Within evGW0@r2SCAN, BaCaAg$_2$Te$_2$F$_2$ in No. 99 (cell parameters taken from BaSrAg$_2$Te$_2$F$_2$) is found to have a calculated E$_{gap}$ of 2.41 eV.

RbNaPaBr6 in P-31c was studied in r2SCAN+rVV10 shifted to the HSE06 gap, where its direct absorption edge (α = 1 μm⁻¹) equals 4.78 eV, its calculated absorption edge offset above E$_g$ equals 1.39 eV, its direct absorption edge (α = 10 μm⁻¹) equals 5.89 eV, its direct absorption coefficient at 589 nm equals 0.00 per μm and its photovoltaic efficiency limit of a 0.5 μm film from direct optical transitions equals 0.1 %.